As2 S3 Te1 Y6 (space group C2/m); HSE06; calculated fundamental gap including spin–orbit effects: 0.00 eV
Y4SiGeS2 (space group I-4m2), (100) surface, 14.1 Å film; HSE06 (remark: doubtful: it includes the strain energy of another functional's geometry); γ_surf: 0.76 J/m^2
InNb4Te4Se4 (space group R3m); r2SCAN+rVV10; conduction-band effective mass: 5.60 mₑ
Ac2SiI2 (space group R-3m), at 300 K; r2SCAN+rVV10; frequency below which phonons contribute 50% of κL in 100 nm grains: 40 cm^-1; frequency below which phonons contribute 90% of κL in 100 nm grains: 98 cm^-1